Computed values

orthorhombic Nb1 O9 Rb1 W2 (Cmm2, orthorhombic)
functional: r²SCAN
cell volume V (26 atoms): 375.2 Å³

orthorhombic As2 Ga1 In4 P3 (Imm2, orthorhombic)
functional: PBEsol
cell volume (20 atoms): 505.6 Å³
volume per atom: 25.28 Å³

trigonal Ge1 Na2 O4 Zn1 (P-3m1, trigonal)
functional: PET-OMat-S (machine-learned potential)
volume of the unit cell (Z = 1): 111.4 Å³

chalcopyrite zinc germanium arsenide
functional: PBEsol
cell volume (Z = 4): 359.0 Å³

hexagonal Nb1 S2 Se2 Sn1 (P-6m2, hexagonal)
functional: BEEF-vdW
unit-cell volume: 141.3 Å³
number of atoms in the cell: 6

rhombohedral B6 Mn2 Ti1 (R-3m, rhombohedral)
functional: PBE
volume of the unit cell (hexagonal axes): 215.3 Å³
number of atoms in the cell: 27

monoclinic Al1 Ga1 In1 N5 Sc2 (C2/m, monoclinic)
functional: PBEsol
cell volume: 421.5 Å³
number of atoms in the cell: 40

orthorhombic Ag2 La2 Mg1 (Immm, orthorhombic)
functional: r²SCAN
unit-cell volume (Z = 2): 271.0 Å³

rhombohedral Co1 Ni3 Si10 Ti1 (R3m, rhombohedral)
functional: PBE
cell volume (hexagonal axes, Z = 3): 626.0 Å³

3R-copper gallium oxide
functional: HSE06
unit-cell volume (hexagonal axes): 131.8 Å³
number of formula units Z: 3
volume per atom: 10.98 Å³

orthorhombic Au1 La1 O3 (Ama2, orthorhombic)
functional: HSE06
unit cell volume: 301.9 Å³
number of formula units Z: 4
volume per atom: 15.10 Å³

CaTlSbBr3Cl3 (P1)
functional: r²SCAN
unit cell volume (9 atoms): 312.9 Å³

orthorhombic Ga2 Y9 Zn1 (Cmmm, orthorhombic)
functional: SevenNet-0 (machine-learned potential)
unit cell volume (24 atoms): 675.8 Å³

monoclinic silicon (C2/m, monoclinic)
functional: r²SCAN
unit cell volume (16 atoms): 334.5 Å³

tetragonal As1 K7 S2 (I4/mmm, tetragonal)
functional: HSE06+D3
unit-cell volume: 618.6 Å³
number of formula units Z: 2

orthorhombic Cd1 O4 Sn1 Zn1 (Pmc21, orthorhombic)
functional: PBEsol
volume of the conventional unit cell (14 atoms): 166.2 Å³
volume per atom: 11.87 Å³

monoclinic Gd2 Lu1 S6 Sc1 (P21/c, monoclinic)
functional: r²SCAN
unit cell volume: 445.6 Å³
number of formula units Z: 2
volume per atom: 22.28 Å³

tetragonal Au1 Pd6 Pt1 (P4/mmm, tetragonal)
functional: SOGGA
unit-cell volume: 117.4 Å³
number of atoms in the cell: 8
volume per atom: 14.67 Å³

monoclinic titanium(IV) nitride (C2/m, monoclinic)
functional: MACE-MPA-0 (machine-learned potential)
cell volume V (Z = 2): 150.7 Å³

monoclinic Hf1 Re6 W2 Zr3 (Cm, monoclinic)
functional: r²SCAN
unit-cell volume: 421.9 Å³
number of atoms in the cell: 24

HfVF6 (Fm-3m)
functional: PBEsol
cell volume (32 atoms): 527.5 Å³

triclinic C10H10N2O8S2Zn (P-1, triclinic)
functional: r2SCAN+rVV10
unit-cell volume: 658.7 Å³
number of atoms in the cell: 66

orthorhombic Ge2 S1 Se1 (Pmn21, orthorhombic)
functional: rev-vdW-DF2
unit cell volume: 178.4 Å³
number of formula units Z: 2

LaRuCrSi2 (I-4m2)
functional: PBEsol
unit-cell volume: 172.8 Å³
number of atoms in the cell: 10

ScZrSn (P4/nmm)
functional: r²SCAN
cell volume V (Z = 2): 142.7 Å³

orthorhombic Ir2 Nb1 O8 Ru1 (Imm2, orthorhombic)
functional: MACE-MPA-0 (machine-learned potential)
unit cell volume (24 atoms): 273.1 Å³

Ru3Ge (P63/mmc)
functional: PBEsol
conventional cell volume: 108.7 Å³
number of atoms in the cell: 8
volume per atom: 13.58 Å³

tetragonal As1 Be1 Li1 O4 (I-4, tetragonal)
functional: r²SCAN
volume of the conventional unit cell (Z = 2): 148.4 Å³

cubic Mn7 O8 (Fm-3m, cubic)
functional: PBE+U
conventional cell volume: 711.6 Å³
number of atoms in the cell: 60
volume per atom: 11.86 Å³

cubic Cu12 Ni1 Pt3 (Im-3m, cubic)
functional: PBEsol
unit cell volume (32 atoms): 385.5 Å³

monoclinic Al2 As4 Ga3 P1 (Cm, monoclinic)
functional: LDA
unit cell volume: 434.9 Å³
number of atoms in the cell: 20

monoclinic As4 Pd1 Pt1 (P21/c, monoclinic)
functional: PET-OMAD-S (machine-learned potential)
cell volume V (Z = 2): 215.2 Å³
volume per atom: 17.93 Å³